Calculated properties

Within PBEsol, L10 VIr in #123 (+0.5% biaxial strain in the (100) plane) is found to have a lowest ω$_{opt}$(Γ) (< 0 if imaginary) of 176.5 1/cm. monoclinic Tl$_{3}$BiTe in #11 was studied in HSE06, where its theoretical band gap with SOC equals 0.00 eV. trigonal Au$_{2}$Ti$_{4}$N$_{3}$ (0001) in #164 was studied in PBEsol, where its γ$_{surf}$ equals 1.07 J m⁻². orthorhombic V$_{2}$W$_{3}$Cr in #65 was studied in r2SCAN, where its mean Bader basin volume V$_{Bader}$ of V equals 10.0 Å3, its mean Bader basin volume V$_{Bader}$ of W equals 18.0 Å3 and its mean Bader basin volume V$_{Bader}$ of Cr equals 11.1 Å3. hexagonal Sc$_{2}$AsTe in #194 (-3% biaxial strain in the (0001) plane, other dimensions held) was studied in r2SCAN+D3(BJ)-ATM, where its density of states within about 0.2 eV of the Fermi energy equals 0.481 states/eV per atom, its E$_{strain}$ equals 25.16 meV per atom and its average in-plane stress (tensile positive) equals -6.391 GPa. Within r2SCAN+SOC, holes in monoclinic Na$_{2}$ZnGe$_{2}$S$_{6}$ in #9 is found to have a S at carrier concentration 1e+18 cm⁻³ and T = 900 K of 745 uV/K, a S at carrier concentration 1e+19 cm⁻³ and T = 900 K of 547 uV/K, a S at carrier concentration 1e+20 cm⁻³ and T = 900 K of 350 uV/K and a S at carrier concentration 1e+21 cm⁻³ and T = 900 K of 164 uV/K. the a-HfO$_{2}$/crystalline Hf$_{3}$Nb interface, interfacial oxygen 2 nm⁻² was studied in r2SCAN with HSE06 band edges (remark: a learned potential made the glass; doubtful), where its p-type barrier height equals 4.33 eV. Within PBEsol, CdSnBr6 in P3 is found to have a m$_{e}$* of 0.36 m₀. orthorhombic Ca$_{2}$Hg (100) in #62 was studied in r2SCAN, where its γ$_{surf}$ equals 0.60 J m⁻². Holes in orthorhombic BiVO$_{4}$ (BVO) in #60 was studied in r2SCAN+SOC, where its S at carrier concentration 1e+18 cm⁻³ and T = 900 K equals 775 uV/K, its S at carrier concentration 1e+19 cm⁻³ and T = 900 K equals 577 uV/K, its S at carrier concentration 1e+20 cm⁻³ and T = 900 K equals 380 uV/K and its S at carrier concentration 1e+21 cm⁻³ and T = 900 K equals 188 uV/K. The 121Sb Mössbauer spectrum of tetragonal Sr$_{2}$MgPt$_{3}$Sb$_{4}$ in #115 was studied in r2SCAN, where its mean IS (vs. InSb) equals 0.55 mm/s. cotunnite HfO2 in Pnma (+2.4% biaxial strain in the (001) plane, other dimensions held) was studied in r2SCAN, where its avg. NN distance r$_{NN}$ equals 2.136 Å, its d$_{min}$(Hf–first shell) equals 2.125 Å and its largest Hf–ligand distance in the first coordination shell equals 2.642 Å. Within r2SCAN, cubic Ni$_{2}$FeAl in #225 is found to have a shear modulus μ of 43 GPa. Within r2SCAN, hexagonal SrCo$_{3}$Ge$_{2}$ in #194 is found to have a density of states at the Fermi energy of 0.52 per eV per atom. Within r2SCAN+rVV10, monoclinic Gd$_{4}$Po$_{3}$S$_{4}$ in #12 is found to have a mean Bader basin volume V$_{Bader}$ of Gd of 17.6 Å3, a mean Bader basin volume V$_{Bader}$ of Po of 44.6 Å3 and a mean Bader basin volume V$_{Bader}$ of S of 28.7 Å3. Within r2SCAN+rVV10, against HSE06's band edges, the H interstitial (H$_{i}$) in cubic K$_{3}$BiS$_{3}$ in #198 is found to have a donor CTL below the CB minimum of 1.53 eV, an acceptor transition level relative to the valence band maximum of 2.49 eV and a depth ΔE of the deepest defect level from the closer of E$_{c}$ and E$_{v}$ of 1.53 eV.